Computed values

FeSeS (space group Pmn21, #31); PBE; mixing enthalpy with respect to Pnnm FeS2 and Pnnm FeSe2 19.67 meV atom⁻¹